[EV93] CsRb2KI4 (Cmmm): orientationally averaged electronic relative permittivity ε_r,∞ = 2.643, mean long-wavelength refractive index = 1.626
[PBEsol] ScAgSeTe (R-3m) (remark: doubtful): orientationally averaged electronic relative permittivity ε_r,∞ = 13.84, mean long-wavelength refractive index = 3.721
[r2SCAN+D3(BJ)-ATM] CdZn2SSe2 (Cm), +3% uniaxial strain along [100]: orientationally averaged electronic relative permittivity ε_r,∞ = 6.200, mean long-wavelength refractive index = 2.490
[PBEsol] ZnInGaSe4 (I-4) (remark: doubtful): orientationally averaged electronic relative permittivity ε_r,∞ = 8.251, mean long-wavelength refractive index = 2.873
[PBEsol] Cs2TaOF5 (I4mm): orientationally averaged electronic relative permittivity ε_r,∞ = 2.249, mean long-wavelength refractive index = 1.500, double refraction (n_e − n_o) = 0.038
[r2SCAN] GeS2 (P41212): orientationally averaged electronic relative permittivity ε_r,∞ = 5.630, mean long-wavelength refractive index = 2.373, double refraction (n_e − n_o) = -0.050 [observed: GeS2 (amorphous): refractive index 2.1635 (at 532 nm)]
[PBEsol] ordered Mg0.2Cd0.8Te (I-4) (remark: doubtful): orientationally averaged electronic relative permittivity ε_r,∞ = 8.008, mean long-wavelength refractive index = 2.830
[PBEsol] CsAgC2 (P42/mmc): orientationally averaged electronic relative permittivity ε_r,∞ = 3.356, mean long-wavelength refractive index = 1.832, double refraction (n_e − n_o) = -0.220
[r2SCAN+D3(BJ)-ATM] ZrNb3O6 (R-3): orientationally averaged electronic relative permittivity ε_r,∞ = 6.374, mean long-wavelength refractive index = 2.525
[PBEsol] MgPb4Se5 (C2/m) (remark: doubtful): orientationally averaged electronic relative permittivity ε_r,∞ = 17.00, κ_l,avg (300 K) = 1.101 W m-1 K-1, κ_l,avg (300 K, no isotope scattering) = 1.102 W m-1 K-1, mean long-wavelength refractive index = 4.122
[r2SCAN+D3(BJ)-ATM] Zn4InGaO7 (P63/mmc), uniaxial ε_[1-100] = +3%, ε_⊥ = 0: orientationally averaged electronic relative permittivity ε_r,∞ = 4.221, mean long-wavelength refractive index = 2.054
[AM05] CsAgO2 (C2/c): orientationally averaged electronic relative permittivity ε_r,∞ = 3.767, mean long-wavelength refractive index = 1.941
[r2SCAN] LiGaSTe (I212121): orientationally averaged electronic relative permittivity ε_r,∞ = 5.798, mean long-wavelength refractive index = 2.408
[r2SCAN] FrTlIBr (P2/m): orientationally averaged electronic relative permittivity ε_r,∞ = 3.424, mean long-wavelength refractive index = 1.850
[PBEsol] CdGaAlSTeSe2 (P1): orientationally averaged electronic relative permittivity ε_r,∞ = 7.255, mean long-wavelength refractive index = 2.693
[r2SCAN] ordered In0.25Ga0.5Al0.25As0.75P0.25 (Cm) (remark: doubtful): orientationally averaged electronic relative permittivity ε_r,∞ = 10.30, mean long-wavelength refractive index = 3.209
[PBEsol] Cs2ThCl5I (I4mm): orientationally averaged electronic relative permittivity ε_r,∞ = 2.982, mean long-wavelength refractive index = 1.727, double refraction (n_e − n_o) = 0.027
[PBEsol] ordered NaBr0.25Cl0.75 (Amm2): orientationally averaged electronic relative permittivity ε_r,∞ = 2.127, mean long-wavelength refractive index = 1.458
[PBEsol] TiSiC2 (R3m), (0001)-plane biaxial strain: -1% (remark: doubtful): orientationally averaged electronic relative permittivity ε_r,∞ = 14.38, mean long-wavelength refractive index = 3.792
[PBEsol] Cs2PoI6 (Fm-3m), (110)-plane biaxial strain: +3%: orientationally averaged electronic relative permittivity ε_r,∞ = 5.121, mean long-wavelength refractive index = 2.263
[SG4] ordered Cd0.25Zn0.75WO4 (P2), (100)-plane biaxial strain: +2%: orientationally averaged electronic relative permittivity ε_r,∞ = 5.096, mean long-wavelength refractive index = 2.257
[PBEsol] Rb2NaInI2Cl2 (P2/m): orientationally averaged electronic relative permittivity ε_r,∞ = 3.295, mean long-wavelength refractive index = 1.815
[PBEsol+U] KMg2BO3Br2 (R32): orientationally averaged electronic relative permittivity ε_r,∞ = 2.398, mean long-wavelength refractive index = 1.549, double refraction (n_e − n_o) = 0.002
[r2SCAN+D3(BJ)-ATM] Cs2KLa3Te6 (C2/m): orientationally averaged electronic relative permittivity ε_r,∞ = 5.447, mean long-wavelength refractive index = 2.334
[PBEsol] FrCs2I3F6 (C2/m): orientationally averaged electronic relative permittivity ε_r,∞ = 2.918, mean long-wavelength refractive index = 1.708
[PBEsol] Cd2Mg2HgZnS6 (Cm): orientationally averaged electronic relative permittivity ε_r,∞ = 5.820, mean long-wavelength refractive index = 2.413
[r2SCAN] Ti4Pd3PtGe4 (P-43m) (remark: doubtful): orientationally averaged electronic relative permittivity ε_r,∞ = 19.36, mean long-wavelength refractive index = 4.399
[PBEsol] VBiO5 (C2/c), (001)-plane biaxial strain: -0.75% (remark: doubtful): orientationally averaged electronic relative permittivity ε_r,∞ = 5.139, mean long-wavelength refractive index = 2.267
[r2SCAN] Ba2Bi2O2Te3 (C2/m): orientationally averaged electronic relative permittivity ε_r,∞ = 10.20, mean long-wavelength refractive index = 3.194
[PBEsol] Li2Nb2Se3S (P3m1) (remark: doubtful): orientationally averaged electronic relative permittivity ε_r,∞ = 12.95, mean long-wavelength refractive index = 3.599
[PBEsol] Ga2SiS (I-42d), +2% uniaxial strain along [100] (remark: doubtful): orientationally averaged electronic relative permittivity ε_r,∞ = 12.15, mean long-wavelength refractive index = 3.486
[r2SCAN] Ca2SnS3 (Immm) (remark: doubtful: the cell's symmetry or starting geometry may have kept it from a lower structure): orientationally averaged electronic relative permittivity ε_r,∞ = 7.938